r²SCAN+rVV10 run on SrGdAgSe₂S (space group Cmcm) finished: nearest neighbours (Ag–S) = 2.54 Å, nearest neighbours (Ag–Se) = 2.60 Å, nearest neighbours (Gd–S) = 2.84 Å, nearest neighbours (Sr–S) = 3.00 Å
r²SCAN+rVV10 run on BaIn₂As₂ (space group P6₃/mmc) finished: volume = 30 Å³/atom
HSE06 run on CsTe₄ (space group P2₁/c), Cl_Te center (site 3 of 4), 1/32 substitution finished: calculated widest gap near the Fermi level = 0.921 eV, calculated gap between filled and empty levels = 0.000 eV
r2SCAN run on TlAgPuS₃ (space group Cmcm) finished: field gradient Vzz (Tl) = -5.30 ×10²¹ V/m², field gradient's asymmetry (Tl) = 0.03, field gradient Vzz (Ag) = -7.61 ×10²¹ V/m², field gradient's asymmetry (Ag) = 0.08
r²SCAN+rVV10 run on CH₇NO (space group Pbca) finished: mean Bader charge (C) = 0.50 e, mean Bader charge (H) = 0.28 e, mean Bader charge (O) = -1.22 e, mean Bader charge (N) = -1.20 e
r2SCAN run on Rb₃CdPu₂O₉ (space group Cm) finished: electron effective mass = 11.00 m_e
r2SCAN run on YbZrAs₂ (space group R3̄m) finished: unscreened plasma energy of free electrons = 2.18 eV, lowest plasmon = 17.57 eV, sunlight absorbed by an opaque piece = 56 %, daylight through a 10 nm film = 34 %, width of hyperbolic range = 0.00 eV, mean interband ε2 from 800 to 2500 nm = 23
r2SCAN run on La₃Pd₄Ge₂Si₂ (space group Immm) finished: states at the Fermi level per eV per atom of its element (La 5d) = 0.91, states at the Fermi level per eV per atom of its element (La 4f) = 0.089, states at the Fermi level per eV per atom of its element (Pd 4d) = 0.31, states at the Fermi level per eV per atom of its element (Ge 4s) = 0.032, states at the Fermi level per eV per atom of its element (Ge 4p) = 0.62, states at the Fermi level per eV per atom of its element (Si 3p) = 0.59
r2SCAN run on a-B₁₁Co₂₂Fe₄₈Si₁₉ (remark: a learned potential made the glass) finished: density = 7.07 g/cm³
HSE06 run on CuAl₂AsSe₂ (space group I4̄m2), Sb_Se center, 1/10 substitution finished: calculated widest gap near the Fermi level = 0.787 eV, calculated gap between filled and empty levels = 0.698 eV, net spin moment of the cell = 1 μB, largest spin moment on one atom = 0.331 μB
r2SCAN run on AuVS₂ (space group R3̄m) finished: elastic constant (C11) = 86.9 GPa, elastic constant (C12) = 28.8 GPa, elastic constant (C13) = 70.1 GPa, elastic constant (C33) = 346 GPa, elastic constant (C44) = 18.1 GPa, elastic constant (C14) = 0.5 GPa
r²SCAN+U shifted to the HSE06 gap run on MnFe₂(PO₄)₃ (space group C2/c) finished: refractive index at 589 nm (at 20° from c) = 1.85, refractive index at 589 nm (along b) = 2.14, refractive index at 589 nm (at 15° from a) = 2.20
r2SCAN run on LaYW2C3 (space group Cm) finished: reflectance (450 nm) = 40 %, reflectance (550 nm) = 41 %, reflectance (633 nm) = 49 %, reflectance (650 nm) = 51 %
r2SCAN run on SrMg₂Au₂ (space group I4/mmm) finished: states at the Fermi level per eV per atom of its element (Sr 4d) = 0.85, states at the Fermi level per eV per atom of its element (Au 5d) = 0.048
HSE06 run on h-boron nitride (space group P6₃/mmc), Sr_B center finished: zero phonon line (electron capture at charge 0) = 3.11 eV, emission width at 300 K (electron capture at charge 0) = 0.67 eV
r2SCAN run on LaMg₂P₂ (space group P3̄m1) finished: field gradient Vzz (La) = -0.78 ×10²¹ V/m², field gradient's asymmetry (La) = 0.00, quadrupole coupling size (La) = 3.89 MHz, highest NQR line (La) = 0.834 MHz, field gradient Vzz (Mg) = 0.05 ×10²¹ V/m², field gradient's asymmetry (Mg) = 0.00
r²SCAN+rVV10 with HSE06 band edges run on InAsSe₃ (space group Cmc2₁), In_As center, at the defect's most favorable μ limit (remark: further charges may be stable) finished: formation energy with Fermi level in mid gap = 0.04 eV
r2SCAN run on Hf4AgAu (space group P4/mmm) (remark: metallic, and in good metals electrons carry most of the heat) finished: bulk over shear modulus = 2.12, longitudinal sound speed = 3.93 km/s, transverse sound speed = 2.11 km/s, mean sound speed = 2.36 km/s, Debye temperature = 257 K, minimum lattice thermal conductivity = 0.61 W/(m K)
r2SCAN run on CsNa₂SbO₄ (space group I4̄2m) finished: distance to the next valence band = 0.00 eV
r2SCAN run on Th3IrH4O4 (space group Amm2) finished: density = 10.97 g/cm³, energy above competing phases = 35 meV/atom, cohesive energy = 6.13 eV/atom, states at Fermi level = 0.23 per eV per atom
r²SCAN+rVV10 with HSE06 band edges run on silver tetrachloroaurate (space group C2/c), F_Cl center, at (0.12, 0.02, 0.41), Wyckoff 8f finished: zero phonon line (electron capture at charge +1) = 1.60 eV, relaxation energy (electron capture at charge +1) = 0.33 eV, mean phonon energy (electron capture at charge +1) = 22 meV, lower bound on the Huang Rhys factor (electron capture at charge +1) = 15.3, classical barrier to nonradiative capture (electron capture at charge +1) = 1.21 eV, emission peak if radiative (electron capture at charge +1) = 1.27 eV
HSE06 run on rutile stannic oxide, Ca_Sn center (remark: shallow levels aren't counted) finished: lowest stable charge = -2 e
PBEsol run on ZnSnCSe (space group I2₁2₁2₁), As_Se center, 12.5% As doping finished: density of states within about 0.4 eV of the Fermi level = 0.162 states/eV per atom
r2SCAN run on LaMgRhIn₃ (space group Pmma) finished: interband ε2 (3 eV) = 13, interband ε2 (5 eV) = 6.4